Calculated properties

Calculations on Hf3 Se4 (P63/m) with r2SCAN yield a unit cell volume of 340.6 Å³, a number of formula units Z of 2 and a volume per atom of 24.33 Å³. Calculations on As2 Co1 Fe1 (Pmn21) with MACE-MPA-0 (machine-learned potential) yield a cell volume of 107.0 Å³ and a number of formula units Z of 2. Calculations on ZrNiSi2 (Pmn21) with PET-OMat-S (machine-learned potential) yield a unit cell volume of 115.8 Å³ and a number of formula units Z of 2. With HSE06, we obtain for Al1 Ga3 N4 (P63mc) a unit cell volume (16 atoms) of 177.9 Å³. With r2SCAN, we obtain for K5 N12 O12 Sc6 Zr12 (C2/m) a unit-cell volume (94 atoms) of 1241 Å³ and a volume per atom of 13.20 Å³. With PBE, we obtain for NiPtF6 (Fdd2) a unit cell volume (Z = 8) of 1012 Å³. With PBEsol, we obtain for Ta4C3N (Fmm2) a cell volume V of 356.7 Å³ and a number of atoms in the cell of 32. With LDA, we obtain for In4PAs3 (Cm) a unit-cell volume of 431.3 Å³ and a number of formula units Z of 2. Calculations on Pd1 Pt2 (I4/mmm) with SevenNet-0 (machine-learned potential) yield a unit cell volume (6 atoms) of 93.40 Å³. Calculations on Cd2 Hg2 S1 Se2 Te1 (C2) with N12 yield a cell volume V of 470.5 Å³ and a number of formula units Z of 2. With MACE-MPA-0 (machine-learned potential), we obtain for SmCuPb (Cmc21) a unit cell volume of 285.9 Å³ and a number of formula units Z of 4. With PBEsol, we obtain for AgAlSi (P4/nmm) a cell volume V of 100.5 Å³ and a number of formula units Z of 2.